First-principles data

Sc6Sb2TeSe3 in C2/m | hybrid DFT (HSE06) | calculated band gap Eg: 0.00 eV
Tl4ScIn3Se8 in R-3m | r2SCAN+rVV10 | calculated band gap Eg: 0.00 eV
LaFe2B6 in Immm | DFT (r2SCAN) | calculated band gap Eg: 0.00 eV
cesium scandium tin sulfide Cs₃Sc₃SnS₈ in R-3m | hybrid DFT (HSE06) | calculated band gap Eg: 1.42 eV
manganese vanadium oxide Mn₇V₅O₁₆ in P2₁/c | hybrid DFT (HSE06) | calculated band gap Eg: 1.73 eV
BaGd2CuO5 in Pnma | revPBE+D3 | calculated band gap Eg: 0.83 eV
AgNiSbS₃ in P2₁2₁2₁ | DFT (r2SCAN) | calculated band gap Eg: 0.69 eV
Pb₂In₂STe₄ in R3m | hybrid DFT (HSE06) | calculated band gap Eg: 0.00 eV
MnFe4Pd2Ni in P4/mmm, +2.4% uniaxial strain along [100] | DFT-PBEsol | calculated band gap Eg: 0.00 eV
barium neodymium sulfide BaNd₂S₄ in I-42d | hybrid DFT (HSE06) (remark: 4f levels left out) | calculated band gap Eg: 2.77 eV
SiP₂Se₆ in R3 | r2SCAN+rVV10 | calculated band gap Eg: 1.29 eV
RhAsP in P2₁/c, (001) slab, film thickness 11.0 Å | hybrid DFT (HSE06) | calculated band gap Eg: 0.00 eV
Ag5Cu in P4/mmm, (110) surface, 4.0 Å film | HISS | calculated band gap Eg: 0.00 eV
La₆Bi₂AsTe₃ in C2/m | r2SCAN+rVV10 | calculated band gap Eg: 0.00 eV
ZnBeSi₂O₆ in Ibam | hybrid DFT (HSE06) | calculated band gap Eg: 6.00 eV
Rb₄RhTeCl₁₂ in P4/mmm | hybrid DFT (HSE06) | calculated band gap Eg: 0.00 eV